First-principles data

Calculations on FeSn2 (iron distannide) (Fddd, #70) (magnetic ordering: ferromagnetic) with r²SCAN yield a magnetic moment per atom of 0.7 μ_B/atom.
With r2SCAN+rVV10, we obtain for NbBi (Pmma) an average interband ε₂ between 800 and 2500 nm of 30.
Calculations on holes in LiBaZr2F11 (I4/m) with r2SCAN+SOC (remark: The holes are so heavy that they may hop rather than move in bands, which the calculation assumes) yield a (PF/τ)_max (300 K) of 5.2 ×10¹⁰ W/(m K² s), a (PF/τ)_max (600 K) of 4.5 ×10¹⁰ W/(m K² s) and a (PF/τ)_max (900 K) of 4.2 ×10¹⁰ W/(m K² s).
Calculations on As4Fe5 (I4/m, #87) with r²SCAN yield a volume per atom of 15 Å3/atom.